crystal	space group	system	theory	remark	result
tetragonal Ba2 Hf1 S2 Se2	I4/mmm	Cr_Hf, in the growth that favours it most	r²SCAN+rVV10 with HSE06 band edges	further charges may be stable	formation energy with Fermi level at valence band top (charge +2) 1.47 eV; formation energy with Fermi level at valence band top (charge +1) 0.81 eV; formation energy with Fermi level at valence band top (charge 0) 0.79 eV; formation energy with Fermi level at valence band top (charge -1) 1.14 eV
rhombohedral Cd5 S4 Se1	R3m	N_Se, in the growth that favours it most	r²SCAN+rVV10 with HSE06 band edges	further charges may be stable	formation energy with Fermi level at valence band top (charge +1) 3.99 eV; formation energy with Fermi level at valence band top (charge 0) 3.02 eV; formation energy with Fermi level at valence band top (charge -1) 3.58 eV
triclinic Hf1 O8 Ti3	P-1	Va_O, site 2i at 0.42 0.63 0.65, in the growth that favours it most	r²SCAN with HSE06 band edges	further charges may be stable	formation energy with Fermi level at valence band top (charge +2) -5.21 eV; formation energy with Fermi level at valence band top (charge +1) -2.06 eV
Bi4Se3S3	Pmc21	Se on S's site, site 2b at 0.5 0.45 0.27, in the growth that favours it most	r²SCAN+rVV10 with HSE06 band edges	further charges may be stable	formation energy with Fermi level at valence band top (charge +2) -0.76 eV; formation energy with Fermi level at valence band top (charge 0) -0.02 eV